Calculated properties

When orthorhombic Ti2Ta7Al6 in Cmmm is calculated with a learned potential, quasi-harmonic to first order, on a structure that the potential relaxed and DFT didn't, the linear thermal expansion coefficient αc at 300 K calculated with a machine learning interatomic potential is 10.8 ×10⁻⁶ K⁻¹.